Computed values

r2SCAN+rVV10 predicts that amorphous Ba15.4Hf11.5Zr11.5O61.5 (remark: a learned potential made the glass; this method failed its lab check; its conductivities tend to be low) has a κAF at 100 K of 0.327 W/(m K), a κAF at 150 K of 0.428 W/(m K), a κAF at 200 K of 0.501 W/(m K), a κAF at 250 K of 0.552 W/(m K), a κAF at 400 K of 0.630 W/(m K) and a κAF at 500 K of 0.653 W/(m K).